Simulation summary

Ag3In(PO4)2 (C2/m, monoclinic), neutral O-site vacancy (V_O), site 4i at 0.24 0 0.11, O-rich | DFT (r2SCAN) (remark: Another defect let the crystal relax to a form that is 3 meV per atom lower, so the crystal is unstable at 0 K) | unrelaxed formation energy: 4.43 eV | change of net moment: 0.0 μB
PbZrS3 (Pnma) | r²SCAN shifted to the HSE06 gap | refractive index at long wavelengths: 2.84 | electronic permittivity: 8.07 | refractive index at 589 nm: 3.20 | birefringence at long wavelengths: 0.117 | birefringence at 589 nm: 0.187 | onset of direct absorption at 1 per μm: 2.30 eV